We ran LDA on a sheet of H4NI (#129) (layer number N = 1) and found that its cleavage energy E_cl is 0.3 J m-2.
We ran r2SCAN+D3(BJ) on a sheet of ordered ZrS1.5Se0.5 (#12) (layer number N = 1) and found that its cleavage energy E_cl is 0.3 J m-2.
When a sheet of ordered ReS1.5Se0.5 (#2) (2L) is calculated with MACE-MPA-0+D3(BJ) (machine-learned potential), the cleavage energy E_cl is 0.5 J m-2.